formula	symmetry	theory	result
hafnium zirconium oxide (Hf₂Zr₂O)	#164	r²SCAN	cell volume V (Z = 1) 93.71 Å³
aluminum oxide (Al₂O₃)	#74	HSE06	conventional cell volume (80 atoms) 740.0 Å³
lanthanum cerium hydride (LaCeH₆)	#166	PBE	unit cell volume (hexagonal axes, 24 atoms) 249.8 Å³
Ti-In compound Ti₅In	#189	PBEsol	unit-cell volume 103.9 Å³; number of atoms in the cell 6
indium gallium hafnium selenide (InGa₂Hf₃Se₉)	#162	r2SCAN+rVV10	volume of the conventional unit cell 767.4 Å³; number of atoms in the cell 30
hexagonal La₂O₃	-	LDA	volume of the unit cell 77.98 Å³; number of atoms in the cell 5
V₂Si₂O₈(OH)₂·H₂O	#2	r2SCAN+U+rVV10	unit-cell volume 437.8 Å³; number of atoms in the cell 38
beta-Ge₃N₄	-	MACE-MPA-0+D3(BJ) (machine-learned potential)	cell volume V 174.5 Å³; number of atoms in the cell 14; volume per atom 12.47 Å³
copper magnesium aluminum selenide (CuMg₂AlSe₄)	#82	HSE06	unit cell volume (16 atoms) 385.8 Å³; volume per atom 24.11 Å³
Ag₂Zn₂In₂TeSe₅	#1	HISS+SOC	unit cell volume 323.6 Å³; number of formula units Z 1; volume per atom 26.97 Å³
ordered Rb₀.₅K₀.₅WO₃	#225	LDA	conventional cell volume 481.2 Å³; number of atoms in the cell 40
Mg3HgTe4	Cmmm	r²SCAN	unit cell volume 435.5 Å³; number of atoms in the cell 16
InN	P63/mmc	PBE+D3(BJ)	unit-cell volume 53.17 Å³; number of formula units Z 2
Nb-Cr-Co compound NbCrCo₂	#123	r²SCAN	conventional cell volume (Z = 1) 52.80 Å³; volume per atom 13.20 Å³
praseodymium oxide (Pr₂O₃)	#167	r²SCAN	unit cell volume (hexagonal axes) 514.5 Å³; number of atoms in the cell 30
zirconium selenide (Zr₃Se₅)	#12	r2SCAN+rVV10	cell volume V (Z = 4) 765.1 Å³
scandium hafnium nitride (Sc₄HfN₅)	#71	PBEsol	cell volume 223.2 Å³; number of atoms in the cell 20
Ga2BAlN3P	Pm	r²SCAN	conventional cell volume (8 atoms) 91.59 Å³; volume per atom 11.45 Å³
SrSbTe₂F	#129	r2SCAN+rVV10	volume of the conventional unit cell (10 atoms) 282.0 Å³; volume per atom 28.20 Å³
SrZnOS	P63mc	r²SCAN	volume of the unit cell (Z = 2) 153.4 Å³
In₂Ga₂Te₃S₃	#8	r2SCAN+D3(BJ)	unit cell volume 539.6 Å³; number of formula units Z 2; volume per atom 26.98 Å³
AuCu2Zn	Pmmm	r²SCAN	cell volume (Z = 1) 54.17 Å³
CsGa7	R-3m	r²SCAN	unit-cell volume (hexagonal axes, 48 atoms) 1104 Å³; volume per atom 23.01 Å³
Ti₄O₂PSe	#187	LDA	unit cell volume 97.00 Å³; number of formula units Z 1